DFT results

Cs<sub>2</sub>Pd<sub>3</sub>Se<sub>4</sub> (space group Fmmm) by HSEsol => conventional cell volume (36 atoms) 1026 Å³, volume per atom 28.50 Å³